MnNi2Pt [P4/mmm]
functional: PBE with spin-orbit coupling in second variation
magnetocrystalline anisotropy constant K (PBE): 7.75 MJ/m³
GGA-PBE anisotropy energy E_MAE per magnetic atom: 0.810 meV
GGA-PBE orbital moment μL of the atom with the largest local moment: 0.062 Bohr magnetons